Computed values

Formula  Space group  System  Method  Remark  Result  expt.
Mg3PtGa3  C2/m  -  r2SCAN  -  Pt–Ga nearest-neighbor distance 2.54 Å; nearest-neighbour spacing d(Ga–Ga) 2.58 Å; Mg–Ga nearest-neighbor distance 2.70 Å; Mg–Pt nearest-neighbor distance 2.76 Å  -
tetragonal perovskite SrHfO3  -  -  r2SCAN with HSE06 band edges  The perfect crystal gains by a distortion that a defect or a carrier set off in another calculation, so it is probably unstable at 0 K, and these numbers are for the undistorted form  p-type Fermi-level pinning energy relative to the valence band maximum 0.89 eV; EC − EF at the n-type dopability limit 0.14 eV  -
Cu2 Mo1 Te4  I-42m  -  r2SCAN+rVV10  -  stiffness matrix element C11 71.8 GPa; stiffness matrix element C12 15.2 GPa; stiffness matrix element C13 12.4 GPa; stiffness matrix element C33 33.9 GPa; stiffness matrix element C44 12.6 GPa; stiffness matrix element C66 24.9 GPa  -
CdAlSbSe  R3m  -  r2SCAN+rVV10 and r2SCAN  signs depend on the cell's orientation  piezoelectric strain constant d15 1.6 pC/N; piezoelectric strain constant d22 0.3 pC/N; piezoelectric strain constant d31 0.0 pC/N; piezoelectric strain constant d33 -2.5 pC/N  -
Fe2 Ni3 Pt1 V2  I4mm  -  r2SCAN  -  polycrystalline shear wave velocity 2.979 km s⁻¹; elastic Debye temperature θD 432.4 K  -
Al1 In1 Li2 S2 Se2  C2  -  PBEsol  -  ⟨ε∞⟩ 5.235; polarization-averaged long-wavelength refractive index 2.288  -
Er1 P3 Zn3  P63/mmc  -  r2SCAN shifted to the HSE06 gap  -  long-wavelength limit of the optical refractive index n∞ 3.29; optical permittivity ε_opt 10.8; refractive index at 589 nm 3.97; long-wavelength Δn 0.034; birefringence Δn at 589 nm 0.028; direct absorption edge (α = 1 μm⁻¹) 2.15 eV  -
Ca2CoIrO6  P21/c  -  HSE06  -  maximum atomic magnetic moment μ_max 2.59 μ_B; μ_0M_s 0.00 T; energy gain of the FM state over the most stable alternative spin configuration -18 meV per magnetic atom  -
O3 Sr1 Ti1  P4mm  conduction-band electrons  r2SCAN with spin–orbit coupling  -  Seebeck coefficient α for a doping density of 1e+18/cm³ at room temperature -522 uV/K; Seebeck coefficient α for a doping density of 1e+19/cm³ at room temperature -327 uV/K; Seebeck coefficient α for a doping density of 1e+20/cm³ at room temperature -161 uV/K; Seebeck coefficient α for a doping density of 1e+21/cm³ at room temperature -79 uV/K  -
Co1 Ni5 Pd1 Pt1  P4/mmm  uniaxially strained by +1% along [110]  SevenNet-l3i5 (machine-learned potential)  -  mean atomic volume 12.2 Å3/atom  -
film of MgSiN2(100) (Pna21) on RbErS2(10-11) (R-3m)  -  -  r2SCAN+rVV10  -  ideal work of separation 0.798 J m⁻²; shortest interatomic distance across the interface 2.26 Å; interfacial dipole energy 1.64 eV  -
pyrophanite (MnTiO3)  R-3  -  vdW-DF-cx  -  largest on-site spin moment 4.295 μ_B  ordered moment 4.6 μB (for Mn, neutron diffraction)
amorphous Ti0.65Hf0.35O2  -  -  r2SCAN+rVV10  a learned potential made the glass  harmonic vibrational heat capacity per unit mass at 100 K 0.164 J/g·K; harmonic vibrational heat capacity per unit mass at 150 K 0.260 J/g·K; harmonic vibrational heat capacity per unit mass at 200 K 0.337 J/g·K; harmonic vibrational heat capacity per unit mass at 250 K 0.395 J/g·K; harmonic vibrational heat capacity per unit mass at room temperature 0.438 J/g·K; harmonic vibrational heat capacity per unit mass at 400 K 0.493 J/g·K  -
double perovskite NaCa2IO6  -  -  r2SCAN+rVV10  -  magnetic moment per atom 0.00 μB per atom  -
A-type Pr2O3  P-3m1  at 600 K  r2SCAN  -  100 × F_cubic/F_harmonic at classical thermal displacements 22; percentage of the inverse lifetime of heat-carrying phonons due to four-phonon collisions 23; percentage of κ_lat carried by phonon coherences 16  -
Mg1 S1 Se1 Zn1  P3m1  -  r2SCAN, from the elastic constants  -  longitudinal elastic wave velocity of the polycrystalline aggregate 5.04 km s⁻¹; S-wave velocity VS of the polycrystalline aggregate 2.53 km s⁻¹; ΘD (elastic) 297 K  -
CsTbZnSe3  Cmcm  Li on Zn's site, in the growth that favours it most  r2SCAN+rVV10 with HSE06 band edges  further charges may be stable  formation energy for EF in the middle of the band gap -0.45 eV  -
Ba1 Ir8 P4  I4/m  -  PET-OMat-S (machine-learned potential)  -  mean atomic volume 16.9 Å3/atom  -
Br6 I2 Pd1 Rb1  P1  -  r2SCAN+rVV10 shifted to the HSE06 gap  -  refractive index at 589 nm at 46° to the c axis 1.94; n(589 nm) at 9° from the b axis 2.21; refractive index at 589 nm in a direction 31° from the a axis 2.83  -
Au2 Ge2 Hf1 Y1  P-3m1  -  MACE-MPA-0 (machine-learned potential)  without LO-TO splitting  highest-frequency Γ mode without LO–TO splitting 198 1/cm  -
α-SrCN2  Pnma  -  r2SCAN  -  rms displacement u_rms of Sr along [100] at T = 298 K 0.107 Å; rms displacement of Sr along the b axis at 298 K 0.099 Å; rms displacement of Sr along c at 298 K 0.112 Å; rms displacement u_rms of C along [100] at T = 298 K 0.104 Å; rms displacement of C along the b axis at 298 K 0.104 Å; rms displacement of C along c at 298 K 0.102 Å  -
Nb1 Pt3  P21/m  -  SG4  -  DOS within ~0.4 eV of EF 0.520 states/eV per atom  -
Ge1 S2  I-42d  Va_Ge center  r2SCAN with HSE06 band edges  further charges may be stable  PL band width W(300 K) for hole capture by the -2 state 0.40 eV  -
Ba1 P1 Rb1 S4  Pnma  -  r2SCAN and r2SCAN+rVV10  -  optical permittivity ε_opt 3.92; phonon contribution to the static permittivity 4.89; refractive index (RI) 1.98; birefringence magnitude 0.058; reflectivity below the band gap 0.108; electronic polarizability volume 22.7 Å³ per formula unit  -